DFT results

Crystal  Space group  Method  Result
BaPb₃Mg₂F₁₂  Amm2, No. 38  PBEsol  unit cell volume (36 atoms) 496.9 Å³
TaRuAl  I4mm, No. 107  PBEsol  unit cell volume (Z = 2) 90.18 Å³
Tl3PaF8  Pm-3m  r2SCAN  unit cell volume (Z = 1) 231.7 Å³
MoReSe₄  P-6m2, No. 187  PBE+D3(BJ)  unit cell volume 115.8 Å³; number of formula units Z 1
baddeleyite (zirconium dioxide)  -  LDA  unit cell volume 134.6 Å³; number of atoms in the cell 12; volume per atom 11.21 Å³
YNi₃Ag₂  P6/mmm, No. 191  HISS  unit cell volume 95.66 Å³; number of atoms in the cell 6
KRuAs  P4/nmm, No. 129  r²SCAN+rVV10  unit cell volume 135.5 Å³; number of formula units Z 2; volume per atom 22.58 Å³
Hg₄SeTe₃  P3m1, No. 156  RPBE  unit cell volume (8 atoms) 301.6 Å³
Zn₂HgSnS₄  Pmm2, No. 25  PBEsol  unit cell volume (8 atoms) 150.0 Å³; volume per atom 18.74 Å³
RuCu₄Ni₄  I4/mmm, No. 139  HSE12s  unit cell volume 221.9 Å³; number of atoms in the cell 18
Ti₂NbCN₂  I4/mmm, No. 139  PET-OMat-S (machine-learned potential)  unit cell volume (12 atoms) 123.8 Å³
aluminum telluride  Cc, No. 9  PBEsol  unit cell volume (Z = 4) 621.5 Å³
PbSbVO₅  P-1, No. 2  PBE+U  unit cell volume (16 atoms) 273.6 Å³
Hf₆ZrTiAs₂  P4/mmm, No. 123  PBEsol  unit cell volume 234.8 Å³; number of formula units Z 1
BaYB₂O₆  R-3, No. 148  PBEsol  unit cell volume (hexagonal axes, Z = 3) 423.2 Å³
Hf₂TiPd₄P₄  Pm, No. 6  r2SCAN  unit cell volume 176.9 Å³; number of atoms in the cell 11; volume per atom 16.08 Å³
Ga₂PSb  P-4m2, No. 115  PET-OMAD-S (machine-learned potential)  unit cell volume 96.03 Å³; number of formula units Z 1
CrCoB₂  Pmc2₁, No. 26  PBE  unit cell volume (8 atoms) 65.20 Å³
SnSTe  P-6m2  rVV10  unit cell volume (6 atoms) 165.8 Å³
Ca₂Mn₂P₂N  C2/m, No. 12  r2SCAN  unit cell volume (Z = 2) 217.4 Å³
CdMg3S4  Amm2  PBEsol  unit cell volume (16 atoms) 386.0 Å³
Tl₂Zr(BO₃)₂  R-3m, No. 166  r2SCAN  unit cell volume (hexagonal axes) 476.5 Å³; number of atoms in the cell 33
Ta₃Ru₈Al₅  P4/mmm, No. 123  r2SCAN  unit cell volume 227.5 Å³; number of formula units Z 1
orthorhombic lead(II) bromide  -  PBE  unit cell volume 509.0 Å³; number of formula units Z 4
MgWRu2  P4/mmm  PBEsol  unit cell volume 58.76 Å³; number of formula units Z 1
lithium indium telluride  Imma, No. 74  MACE-MPA-0 (machine-learned potential)  unit cell volume 895.1 Å³; number of atoms in the cell 32; volume per atom 27.97 Å³
Mn₂AlO₂F₃  Pca2₁, No. 29  r²SCAN+U  unit cell volume (Z = 8) 737.3 Å³
La₆Ge₂PN  P2₁/c, No. 14  r²SCAN+rVV10  unit cell volume 560.4 Å³; number of formula units Z 2
Ga₄PAs₃  Pmm2, No. 25  PBEsol  unit cell volume 175.9 Å³; number of formula units Z 1
Mn₃Ni  P6₃/mmc, No. 194  r2SCAN  unit cell volume (8 atoms) 103.8 Å³
GeSiON₂  P2₁, No. 4  r2SCAN  unit cell volume (10 atoms) 128.1 Å³
yavapaiite-type BaGeP₂O₈  -  PBEsol  unit cell volume (Z = 2) 311.3 Å³